Computed values

formula	symmetry	theory	electrons per atom (filled shells, Gd 5d)	band centre from the valence band top (filled shells, Gd 5d) [eV]	electrons per atom (filled shells, Gd 4f)	band centre from the valence band top (filled shells, Gd 4f) [eV]	electrons per atom (filled shells, O 2p)	band centre from the valence band top (filled shells, O 2p) [eV]
Gd3OSF5	Pm	DFT (r2SCAN)	1.2	-3.78	7.1	-3.18	4.9	-1.64